{"compound": "Mn3Co4Ge (114)", "space_group": "I4/mmm, No. 139", "system": "terminated by Mn3Co4Ge over Mn3Co4Ge", "method": "DFT-r2SCAN", "sphere-integrated magnetisation of the outermost cobalt atoms [Bohr magnetons]": 1.65, "sphere-integrated magnetisation of the outermost manganese atoms [Bohr magnetons]": 3.58}
{"compound": "InAl2PAs2", "space_group": "I-4m2", "system": "-3% uniaxial strain along [110]", "method": "DFT-r2SCAN", "calculated minimum vertical band gap [eV]": 1.623}